Computed values

## tetragonal Sr5Au2Sn (space group I4/mcm, No. 140)
r2SCAN meta-GGA results
volume of the conventional unit cell: 1111 Å³
number of atoms in the cell: 32
volume per atom: 34.73 Å³

## zircon-type ScVO4
HSE06 hybrid DFT results
unit cell volume (24 atoms): 281.4 Å³

## rhombohedral Na2SrHgBr6 (space group R3, No. 146)
r2SCAN+rVV10 results
unit cell volume (hexagonal axes, Z = 3): 925.5 Å³

## trigonal CaMg2Sb2 (space group P-3m1, No. 164)
r2SCAN meta-GGA results
cell volume: 142.6 Å³
number of formula units Z: 1